Computed values

orthorhombic BaGa5Si3 [Pmm2, No. 25] | DFT-r2SCAN | volume: 21.7 Å3/atom
orthorhombic VWB4 [Pmma, No. 51] | DFT-HSE06 | volume: 8.2 Å3/atom
orthorhombic PTe2O7 [Pca21, No. 29] | DFT-r2SCAN | volume: 13.9 Å3/atom
monoclinic Al2BN3 [Pm, No. 6] | DFT-r2SCAN | volume: 9.9 Å3/atom